Within r2SCAN, HoAsSe (Pnma) (remark: may be too low, without LO-TO splitting) is found to have a maximum phonon frequency of 229 cm-1.

Within HSE06, the tetragonal GeS4Si (110) surface (I-4) (Ge-terminated, with S beneath, from the bulk band edges) is found to have a surface electron affinity (EA) of 2.97 eV.

Within r2SCAN+U+rVV10, RbNiRhCl6 (P312) is found to have a ΘCW of 0.52 K.

Within PBEsol, hexagonal Bi5InTa3 (P6/mmm) (biaxially strained by -3% in the (10-10) plane) is found to have a DOS near EF (about ±0.2 eV) of 0.545 states/eV per atom, a total energy per atom referenced to zero strain of 18.03 meV/atom and a mean biaxial stress (tension positive) of -3.660 GPa.

Hole-type charge carriers in tetragonal strontium amide (Sr(NH2)2) (I41/amd) was studied in HSE06 with spin–orbit coupling, where its maximum power factor per unit relaxation time (PF/τ) at room temperature equals 41 ×10¹⁰ W/(m K² s), its maximum power factor per unit relaxation time (PF/τ) at 600 K equals 70 ×10¹⁰ W/(m K² s) and its maximum power factor per unit relaxation time (PF/τ) at 900 K equals 82 ×10¹⁰ W/(m K² s).

Within HSE06, monoclinic C18H18O6Zn (C2) is found to have a calculated band-gap energy of 3.64 eV.

monoclinic Ag2F8HgIr (P2/m) was studied in r2SCAN, where its calculated band-gap energy equals 0.32 eV.

orthorhombic Li2O6SnV2 (Pnma) was studied in r2SCAN+U, where its magnetic moment equals 0.00 μB per atom.

A neutral Ga-on-Ba antisite in Ba2Pt4Ga3Sb (C222) (30-atom cell) was studied in r2SCAN, where its mean radial displacement of the defect's first coordination shell (positive outward) equals -0.039 Å and its maximum host-atom displacement equals 0.189 Å.

Within r2SCAN+rVV10, tetragonal AuNdSb2 (P4/nmm) is found to have an absorption cross section per unit volume of a small sphere in water from 400 to 700 nm of 12 μm²/μm³ and an absorption cross section per unit volume of a small sphere in water from 700 to 1350 nm of 5.1 μm²/μm³.

orthorhombic CrMn2Te4 (Imma) was studied in r2SCAN+rVV10, where its Fermi-level density of states equals 0.33 per eV per atom.

hexagonal SnTaTe2 (P-6m2) was studied in r2SCAN+rVV10, where its plasma frequency equals 3.42 eV, its root mean square (RMS) electron velocity on the Fermi surface equals 4.52 ×10⁵ m/s, its figure of merit ρ0λ equals 23.8 ×10⁻¹⁶ Ω m², its minimum plasma frequency equals 1.83 eV, its maximum plasma frequency equals 3.98 eV and its best-axis ρλ equals 18.2 ×10⁻¹⁶ Ω m².

Within HSE06, NH4Ga(NH3)F4 (C2/m) is found to have a calculated band-gap energy of 7.33 eV.

Within PBEsol+DMFT at 600 K with a fixed double counting, paramagnetic, orthorhombic GeNV3 (Cmcm) is found to have a DMFT bandgap Eg in the PM phase of 0.0 eV, a DMFT quasiparticle mass enhancement m*/mb of 1.31, a DMFT-calculated electronic heat capacity coefficient per f.u. of 13.4 mJ/(mol K²), a largest instantaneous local magnetic moment along one axis from DMFT of 1.85 μ_B and a maximum persistent local magnetic moment along one axis in the paramagnetic state (DMFT) of 0.20 μ_B.

Within PBEsol, TaP2 (P6/mmm) is found to have a DOS near EF (about ±0.2 eV) of 0.622 states/eV per atom and an avg. Fermi velocity vF of 7.085 10⁵ m/s.

Within HSE06, Ce2SiBr2 (R-3m) is found to have a calculated band-gap energy of 0.70 eV.

tetragonal AlPd8 (I4/mmm) was studied in r2SCAN, where its rigidity modulus equals 48.2 GPa, its Young modulus equals 133 GPa, its Poisson ratio (ν) equals 0.38, its theoretical density equals 11 g cm⁻³, its inverse volume compressibility equals 185 GPa and its AU equals 2.1.

Within r2SCAN, the trigonal O6PtSbZn (10-12) surface (P-31c) (terminated by 2 O, with 2 O and PtSb beneath) is found to have an electron work function of 6.88 eV.

Within r2SCAN, monoclinic Cu2PtSn8 (C2/m) is found to have a reflectance at 450 nm of 66 %, a reflectance at 550 nm of 68 %, a reflectance at 633 nm of 69 % and a reflectance at 650 nm of 69 %.

cubic CdCu4Tm (F-43m) was studied in r2SCAN, where its K0 equals 120 GPa.

Within PET-OMAD-S (machine-learned potential), tetragonal Ta2V5 (I4/mmm) (remark: without LO-TO splitting) is found to have a highest-frequency Γ mode without LO–TO splitting of 255 cm-1.

Within r2SCAN, tetragonal nickel(II) sulfide (NiS) (P42/mnm) is found to have a L* value of 86, a CIELAB a* of 0.00, a b* value of 8 and a CIE 1976 a,b chroma of 8.

the interface between CuZn(110) and corundum-structured Al2O3(01−12) was studied in r2SCAN+rVV10 (remark: this method failed a lab check: a work of adhesion's change between two substrates), where its reversible work per unit area to separate the interface into two free surfaces equals 0.990 J/m^2, its min(W_sep, 2γ_metal) equals 0.985 J/m^2 and its θc equals 113 degrees.

Within HSE06, rhombohedral Br2Cl3IPb3 (R3) is found to have a calculated band-gap energy of 3.42 eV.

Within PBEsol+U, orthorhombic BiO10TaV2 (Amm2) (at the lattice parameters of TaNbV2O10) is found to have a lowest zone-center optical phonon frequency (negative if imaginary) of -57.99 cm-1.

Within r2SCAN, tetragonal Ga2Ni2Zr (P4/nmm) is found to have a L* value of 74, a CIELAB a* of 3, a b* value of 7 and a CIE 1976 a,b chroma of 7.

tetragonal Cl2HK (I4/mcm) was studied in r2SCAN (remark: without LO-TO splitting), where its highest-frequency Γ mode without LO–TO splitting equals 882 cm-1.

Within r2SCAN+rVV10, cubic AgBi2S4 (Fd-3m) is found to have a reflectance at 450 nm of 37 %, a reflectance at 550 nm of 33 %, a reflectance at 633 nm of 31 % and a reflectance at 650 nm of 30 %.

Within PBEsol, the orthorhombic AuPd (100) surface (Pmma) (film thickness 7.0 Å) is found to have a DOS near EF (about ±0.2 eV) of 0.948 states/eV per atom.

triclinic AgCoY3 (P-1) was studied in r2SCAN, where its elastic stiffness constant C24 equals 4.5 GPa, its elastic stiffness constant C25 equals -2.4 GPa, its elastic stiffness constant C26 equals -1.4 GPa, its elastic stiffness constant C34 equals -3.7 GPa, its elastic stiffness constant C35 equals 1.2 GPa and its elastic stiffness constant C36 equals -2.7 GPa.

CoPt4 (I4/mmm) was studied in MACE-MPA-0 (machine-learned potential), where its V/N equals 14.9 A^3/atom.

orthorhombic lithium dihydrogen arsenate (LiH2AsO4) (Pna21) was studied in r2SCAN, where its 2p-projected electron count per O site in the occupied bands equals 5.0 and its oxygen 2p band centre (filled states only, valence band top at zero) equals -2.15 eV.